Crystal; Space group; Case; Theory; Remark; Result
orthorhombic Pb2SrS3; #71; same cell size and shape as Ba2SrS3; DD-PBE0; -; computed band gap 2.26 eV
double perovskite Sr2GdSbO6; -; at a temperature of 300 K; r²SCAN; -; "lattice thermal conductivity within one 100 nm grain (a) 2.3 W/(m K); lattice thermal conductivity within one 100 nm grain (b) 2.3 W/(m K); lattice thermal conductivity within one 100 nm grain (c) 2.2 W/(m K)"
orthorhombic Pd6Al5; #71; boron interstitial; r²SCAN; with the framework broken; binding energy of one added B atom -1.38 eV
Rb3AuO(110) [Pm-3m]/GaN(110) [F-43m] heterojunction; -; -; r2SCAN+rVV10 with HSE06 band edges; -; "valence offset (film less substrate) 0.525 eV; conduction offset (film less substrate) -1.51 eV"
tetragonal Co3SnSi; #129; -; r²SCAN; -; "density 7.51 g/cm³; energy above competing phases 52 meV/atom; cohesive energy 4.56 eV/atom; states at Fermi level 0.49 per eV per atom"
tetragonal YTi2Al5; #139; -; r²SCAN; -; "states at the Fermi level per eV per atom of its element (Y 4d) 0.43; states at the Fermi level per eV per atom of its element (Ti 3d) 1.08; states at the Fermi level per eV per atom of its element (Al 3p) 0.16"
KCe2Cl6; C2/c; -; r2SCAN+U; -; distance to the next valence band of its spin 0.83 eV
Pr(0001) [P63/mmc] covered by W(100) [Im-3m]; -; -; r2SCAN+rVV10; -; "work of separation 3.48 J/m²; shortest distance across 2.90 Å; contact potential 1.05 eV"